Simulation summary

crystal; symmetry; functional; remark; bulk-to-shear modulus ratio; speed of longitudinal sound waves [km/s]; shear sound velocity [km/s]; average sound velocity [km/s]; θ_Debye [K]; minimum lattice thermal conductivity [W/mK]
La12In3Sn; P4/mmm; r2SCAN; metallic, and in good metals electrons carry most of the heat; 1.62; 3.17; 1.84; 2.04; 191; 0.37